hybrid DFT (HSE06) predicts that Fe5Ga (space group C2/m) (under uniaxial strain of +1.6% in the [010] direction) has a DOS near EF (about ±0.2 eV) of 0.364 states/eV per atom, an electron spin polarization in an energy window around EF of -38.75 %, a largest on-site spin moment of 3.074 Bohr magnetons, a total energy per atom referenced to zero strain of 2.342 meV atom⁻¹ and a uniaxial tensile stress (negative in compression) of 3.562 GPa.